Simulation summary

When the (111) surface of RbAuCl4 (C2/c) is calculated with r2SCAN+rVV10, the surface ionization energy is 7.5 eV.
We ran r2SCAN+rVV10 on AcSe2Tl (R-3m) and found that its mean electron effective mass is 0.83 electron masses.
We ran r2SCAN+rVV10 on the (001) surface of NSTa3W (P4mm) and found that its surface energy is 0.9 J/m².
When SrZnSi (C2/m) is calculated with r²SCAN, the mean Bader basin volume (Sr) is 19.0 Å³, the mean Bader basin volume (Zn) is 20.7 Å³ and the mean Bader basin volume (Si) is 26.3 Å³.
When R-3m LiCoO2(10-14) on P-4m2 AlInP2(100) [zincblende (110)], fit 3 is calculated with r2SCAN+rVV10 with HSE06 band edges, the valence offset (film less substrate) is -1.15 eV and the conduction offset (film less substrate) is 0.917 eV.
We ran r2SCAN+U on MnO8P2Zn2 (P21/c) and found that its field gradient Vzz (Zn) is 5.26 ×10²¹ V/m², its field gradient's asymmetry (Zn) is 0.49, its quadrupole coupling size (Zn) is 15.5 MHz, its highest NQR line (Zn) is 4.46 MHz, its field gradient Vzz (Mn) is -5.26 ×10²¹ V/m² and its field gradient's asymmetry (Mn) is 0.39.
When IrNiO6Pt (P-31c) (at T = 300 K) is calculated with r2SCAN+U, the lattice thermal conductivity is 14 W/(m K), the isotopically pure lattice thermal conductivity is 14 W/(m K), the lattice thermal conductivity in 100 nm grains is 8.9 W/(m K), the lattice thermal diffusivity is 4.9 mm²/s, the isochoric heat capacity is 2.84 MJ/(m³ K) and the heat capacity weighted anharmonic linewidth percent of frequency is 0.84.
We ran r2SCAN+rVV10 on CaPu2Te4 (I-42d) and found that its electrons per atom (filled shells, Pu 6d) is 2.2, its electrons per atom (filled shells, Pu 5f) is 5.4, its band centre from the valence band top (filled shells, Pu 5f) is -0.82 eV, its electrons per atom (filled shells, Te 5s) is 1.6, its band centre from the valence band top (filled shells, Te 5s) is -10.77 eV and its electrons per atom (filled shells, Te 5p) is 4.5.
When C18H14O2 (P-1) is calculated with r2SCAN + SOC, the valence spin splitting is 0.00 meV, the valence spin splitting coefficient α is 0.00 eV Å, the conduction spin splitting is 0.00 meV and the conduction spin splitting coefficient α is 0.00 eV Å.
We ran r2SCAN+rVV10 on FrNbTe3 (P63mc) and found that its reflectance (450 nm) is 28 %, its reflectance (550 nm) is 24 %, its reflectance (633 nm) is 33 % and its reflectance (650 nm) is 35 %.
When zinc-blende GeSi (uniaxial strain ε = +1.2% along [001]) is calculated with Tersoff (force field), the lowest optical phonon at the zone centre (negative if imaginary) is 438.5 cm⁻¹.
We ran HSE06 on Br4I3SeTa3 (P3m1) and found that its calculated least direct gap is 1.50 eV, its calculated band gap with spin-orbit coupling is 1.46 eV and its calculated least direct gap with spin-orbit coupling is 1.47 eV.
When CuGaY2 (Fm-3m) is calculated with r²SCAN, the bulk modulus is 74 GPa.
We ran PET-OMat-S+D3(BJ) (machine-learned potential) on Mg4S2SeTe (Amm2) and found that its formation energy is -1.2 eV per atom.
When F4HgSr (P4/nmm) (2/2 superlattice) is calculated with HSE06, the calculated band gap is 3.8 eV.
When O2S (P1) (at 0.5 GPa) is calculated with HSE06+BSE, the binding energy of the lowest direct exciton is 3.716 eV and the energy of the lowest bright exciton is 3.460 eV.